Simulation summary

r2SCAN+rVV10 gives tetragonal CsSnBr3 a cell volume of 380.1 Å³ and a number of formula units Z of 2.
r²SCAN gives orthorhombic TiFeGe (space group Pnma) a cell volume (12 atoms) of 171.5 Å³.
r²SCAN gives tetragonal LiAgB2S4 (space group I-4) a cell volume (Z = 2) of 248.3 Å³.
r²SCAN predicts that tetragonal La5RuSe4 (space group I4/m) has a cell volume V (20 atoms) of 575.1 Å³.